Computed values

DFT-r2SCAN predicts that YMg₆Ag₄ (P6̄m2) has an unscreened free-electron (Drude) plasma energy of 5.37 eV, a smallest eigenvalue of the unscreened plasma frequency tensor of 4.71 eV, an energy of the lowest plasmon mode of 10.34 eV, a quasi-static Q_LSPR (−ε1/ε2) at 633 nm of 0.72, an opaque-surface solar absorptance α_sol of 25 % and a visible light transmission (VLT) through a 10 nm film of 28 %.

DFT-r2SCAN predicts that U₂SbO₂ (I4/mmm) has an unscreened free-electron (Drude) plasma energy of 1.39 eV, an energy of the lowest plasmon mode of 15.57 eV, an opaque-surface solar absorptance α_sol of 63 %, a visible light transmission (VLT) through a 10 nm film of 48 % and a mean imaginary part of the interband dielectric function from 800 to 2500 nm of 13.

DFT-r2SCAN gives Mg₃NiIn₃Ge₂ (P6̄2m) an unscreened free-electron (Drude) plasma energy of 4.19 eV, a smallest eigenvalue of the unscreened plasma frequency tensor of 3.19 eV, an energy of the lowest plasmon mode of 13.37 eV, a quasi-static Q_LSPR (−ε1/ε2) at 633 nm of 0.03, an opaque-surface solar absorptance α_sol of 36 % and a visible light transmission (VLT) through a 10 nm film of 11 %.

DFT-r2SCAN predicts that Rh₂Bi₃ (R3̄c) has an unscreened free-electron (Drude) plasma energy of 2.62 eV, a smallest eigenvalue of the unscreened plasma frequency tensor of 2.21 eV, an energy of the lowest plasmon mode of 14.74 eV, a quasi-static Q_LSPR (−ε1/ε2) at 633 nm of 0.10, an opaque-surface solar absorptance α_sol of 39 % and a visible light transmission (VLT) through a 10 nm film of 22 %.

DFT-r2SCAN gives CaCu2In9 (I41/amd) an unscreened free-electron (Drude) plasma energy of 4.09 eV, a smallest eigenvalue of the unscreened plasma frequency tensor of 3.75 eV, an energy of the lowest plasmon mode of 10.95 eV, a quasi-static Q_LSPR (−ε1/ε2) at 633 nm of 1.1, an opaque-surface solar absorptance α_sol of 20 % and a visible light transmission (VLT) through a 10 nm film of 14 %.

DFT-r2SCAN gives Zr5GaSn3 (P63/mcm) an unscreened free-electron (Drude) plasma energy of 2.76 eV, a smallest eigenvalue of the unscreened plasma frequency tensor of 2.02 eV, an energy of the lowest plasmon mode of 16.85 eV, an opaque-surface solar absorptance α_sol of 49 %, a visible light transmission (VLT) through a 10 nm film of 25 % and a width of the hyperbolic frequency range of 0.00 eV.

DFT-r2SCAN predicts that BaPdTlPb (Cmc2₁) has an unscreened free-electron (Drude) plasma energy of 3.77 eV, a smallest eigenvalue of the unscreened plasma frequency tensor of 3.60 eV, an energy of the lowest plasmon mode of 10.10 eV, an opaque-surface solar absorptance α_sol of 45 %, a visible light transmission (VLT) through a 10 nm film of 26 % and a width of the hyperbolic frequency range of 0.00 eV.

DFT-r2SCAN gives Sc₂Ga₅Al (Pbam) an unscreened free-electron (Drude) plasma energy of 6.04 eV, a smallest eigenvalue of the unscreened plasma frequency tensor of 5.93 eV, an energy of the lowest plasmon mode of 14.77 eV, a quasi-static Q_LSPR (−ε1/ε2) at 633 nm of 0.03, an opaque-surface solar absorptance α_sol of 33 % and a visible light transmission (VLT) through a 10 nm film of 9 %.

DFT-r2SCAN predicts that Mg2Pd5Cu (Pbam) has an unscreened free-electron (Drude) plasma energy of 4.59 eV, a smallest eigenvalue of the unscreened plasma frequency tensor of 4.14 eV, a quasi-static Q_LSPR (−ε1/ε2) at 633 nm of 0.35, an opaque-surface solar absorptance α_sol of 36 %, a visible light transmission (VLT) through a 10 nm film of 27 % and a width of the hyperbolic frequency range of 0.00 eV.

DFT-r2SCAN gives Hf₂TiTaN (P4/mmm) an unscreened free-electron (Drude) plasma energy of 4.37 eV, a smallest eigenvalue of the unscreened plasma frequency tensor of 4.31 eV, an energy of the lowest plasmon mode of 19.04 eV, an opaque-surface solar absorptance α_sol of 43 %, a visible light transmission (VLT) through a 10 nm film of 22 % and a width of the hyperbolic frequency range of 0.00 eV.

DFT-r2SCAN gives Cu₂Zn₆Al (C2/m) an unscreened free-electron (Drude) plasma energy of 8.35 eV, a smallest eigenvalue of the unscreened plasma frequency tensor of 7.62 eV, an energy of the lowest plasmon mode of 13.03 eV, a quasi-static Q_LSPR (−ε1/ε2) at 633 nm of 1.5, an opaque-surface solar absorptance α_sol of 17 % and a visible light transmission (VLT) through a 10 nm film of 17 %.

DFT-r2SCAN gives Ba₄HfNb₉O₁₈ (P4/mmm) an unscreened free-electron (Drude) plasma energy of 2.61 eV, a smallest eigenvalue of the unscreened plasma frequency tensor of 0.48 eV, an energy of the lowest plasmon mode of 13.33 eV, an opaque-surface solar absorptance α_sol of 65 %, a visible light transmission (VLT) through a 10 nm film of 47 % and a width of the hyperbolic frequency range of 0.36 eV.

DFT-r2SCAN gives SrLaAg₄ (Immm) an unscreened free-electron (Drude) plasma energy of 4.20 eV, a smallest eigenvalue of the unscreened plasma frequency tensor of 3.47 eV, an energy of the lowest plasmon mode of 9.23 eV, a quasi-static Q_LSPR (−ε1/ε2) at 633 nm of 0.90, an opaque-surface solar absorptance α_sol of 35 % and a visible light transmission (VLT) through a 10 nm film of 43 %.

DFT-r2SCAN predicts that HfNi₄Al₃ (R3̄m) has an unscreened free-electron (Drude) plasma energy of 4.74 eV, a smallest eigenvalue of the unscreened plasma frequency tensor of 4.63 eV, an energy of the lowest plasmon mode of 17.06 eV, an opaque-surface solar absorptance α_sol of 44 %, a visible light transmission (VLT) through a 10 nm film of 31 % and a width of the hyperbolic frequency range of 0.00 eV.

DFT-r2SCAN predicts that Sr₂CaGa₂ (R3̄m) has an unscreened free-electron (Drude) plasma energy of 2.40 eV, a smallest eigenvalue of the unscreened plasma frequency tensor of 1.95 eV, an energy of the lowest plasmon mode of 3.40 eV, an energy width of the transparent range above the plasmon of 0.00 eV, a quasi-static Q_LSPR (−ε1/ε2) at 633 nm of 0.14 and an opaque-surface solar absorptance α_sol of 48 %.

DFT-r2SCAN predicts that LaZrIn₆ (P4/mmm) has an unscreened free-electron (Drude) plasma energy of 4.91 eV, a smallest eigenvalue of the unscreened plasma frequency tensor of 4.83 eV, an energy of the lowest plasmon mode of 12.26 eV, a quasi-static Q_LSPR (−ε1/ε2) at 633 nm of 0.30, an opaque-surface solar absorptance α_sol of 33 % and a visible light transmission (VLT) through a 10 nm film of 18 %.

DFT-r2SCAN predicts that MgIr₂Zn (C2/m) has an unscreened free-electron (Drude) plasma energy of 5.32 eV, a smallest eigenvalue of the unscreened plasma frequency tensor of 4.21 eV, an energy of the lowest plasmon mode of 14.34 eV, an opaque-surface solar absorptance α_sol of 40 %, a visible light transmission (VLT) through a 10 nm film of 17 % and a width of the hyperbolic frequency range of 0.00 eV.

DFT-r2SCAN predicts that Hf₃CoAl₃Ge₂ (P6̄2m) has an unscreened free-electron (Drude) plasma energy of 3.08 eV, a smallest eigenvalue of the unscreened plasma frequency tensor of 2.80 eV, an energy of the lowest plasmon mode of 18.31 eV, an opaque-surface solar absorptance α_sol of 48 %, a visible light transmission (VLT) through a 10 nm film of 20 % and a width of the hyperbolic frequency range of 0.00 eV.

DFT-r2SCAN gives Mn₃AuN (Pm3̄m) an unscreened free-electron (Drude) plasma energy of 3.24 eV, an energy of the lowest plasmon mode of 10.27 eV, an opaque-surface solar absorptance α_sol of 54 %, a visible light transmission (VLT) through a 10 nm film of 28 % and a mean imaginary part of the interband dielectric function from 800 to 2500 nm of 14.

r2SCAN+rVV10 predicts that Ag₃ZrBr₂Cl₆ (C2/m) has an unscreened free-electron (Drude) plasma energy of 1.29 eV, a smallest eigenvalue of the unscreened plasma frequency tensor of 1.00 eV, an energy of the lowest plasmon mode of 0.94 eV, an energy width of the transparent range above the plasmon of 0.06 eV, an opaque-surface solar absorptance α_sol of 86 % and a visible light transmission (VLT) through a 10 nm film of 91 %.

DFT-r2SCAN gives CaRh₄Sb₂ (P4₂/mnm) an unscreened free-electron (Drude) plasma energy of 3.79 eV, a smallest eigenvalue of the unscreened plasma frequency tensor of 2.68 eV, an energy of the lowest plasmon mode of 8.43 eV, a quasi-static Q_LSPR (−ε1/ε2) at 633 nm of 0.26, an opaque-surface solar absorptance α_sol of 39 % and a visible light transmission (VLT) through a 10 nm film of 23 %.

DFT-r2SCAN gives Ca₅Ni₁₅B₄ (P6₃/mmc) an unscreened free-electron (Drude) plasma energy of 2.19 eV, a smallest eigenvalue of the unscreened plasma frequency tensor of 2.02 eV, an energy of the lowest plasmon mode of 9.47 eV, a quasi-static Q_LSPR (−ε1/ε2) at 633 nm of 0.29, an opaque-surface solar absorptance α_sol of 40 % and a visible light transmission (VLT) through a 10 nm film of 27 %.

DFT-r2SCAN gives Ca₃Cu₃Zn (C2/m) an unscreened free-electron (Drude) plasma energy of 3.73 eV, a smallest eigenvalue of the unscreened plasma frequency tensor of 2.84 eV, an energy of the lowest plasmon mode of 10.70 eV, a quasi-static Q_LSPR (−ε1/ε2) at 633 nm of 0.98, an opaque-surface solar absorptance α_sol of 29 % and a visible light transmission (VLT) through a 10 nm film of 39 %.

r2SCAN+U predicts that CuRhO₃ (Cmmm) has an unscreened free-electron (Drude) plasma energy of 1.72 eV, a smallest eigenvalue of the unscreened plasma frequency tensor of 1.26 eV, an energy of the lowest plasmon mode of 10.63 eV, an opaque-surface solar absorptance α_sol of 66 %, a visible light transmission (VLT) through a 10 nm film of 54 % and a width of the hyperbolic frequency range of 0.00 eV.